Simulation summary

Within LAK, HfNbCGe (P-3m1, trigonal) is found to have a density of states within about 0.2 eV of the Fermi level of 0.356 states/eV per atom.